Computed values

When titanium(IV) oxysulfate (TiO(SO4)) (space group Pnma, #62) is calculated with HSE06 hybrid DFT, the cell volume V (Z = 4) is 382.5 Å³.
When Mg4PtAu3Ga2 (space group C2, #5) is calculated with DFT (PBEsol), the cell volume V (20 atoms) is 365.8 Å³.
We ran r2SCAN meta-GGA on Y2Pt6Al (space group C2/m, #12) and found that its cell volume V (Z = 2) is 324.2 Å³ and its volume per atom is 18.01 Å³.
When In3Ga2AlP6 (space group Pm, #6) is calculated with DFT (PBE), the cell volume V (Z = 1) is 282.0 Å³.
We ran DFT (PBEsol) on Mg8Sn3Ge (space group Pm-3m, #221) and found that its cell volume V (12 atoms) is 293.6 Å³.
We ran MACE-MPA-0 (machine-learned potential) on CsHfBr3 (space group P63/mmc, #194) and found that its cell volume V is 333.4 Å³ and its number of atoms in the cell is 10.
We ran DFT (PBE) on In5GaAs4N2 (space group P1, #1) and found that its cell volume V is 279.0 Å³ and its number of atoms in the cell is 12.
When Ga7N3As4 (space group R3, #146) is calculated with r2SCAN meta-GGA, the cell volume V (hexagonal axes) is 716.0 Å³ and the number of formula units Z is 3.
When RaAg2Cl6 (space group Immm, #71) is calculated with HSE06 hybrid DFT (remark: doubtful: it relaxed to a cell whose proportions differ from the given one's by over 8%), the cell volume V (Z = 2) is 512.0 Å³.
When Ru3RhCo3 (space group R3m, #160) is calculated with DFT (PBEsol), the cell volume V (hexagonal axes) is 256.7 Å³ and the number of formula units Z is 3.
We ran r2SCAN meta-GGA on LaMn2Ge2 (space group I4/mmm, #139) and found that its cell volume V is 197.3 Å³ and its number of atoms in the cell is 10.
We ran r2SCAN meta-GGA on D019 ZrNi3 (space group P63/mmc, #194) and found that its cell volume V (Z = 2) is 102.6 Å³ and its volume per atom is 12.82 Å³.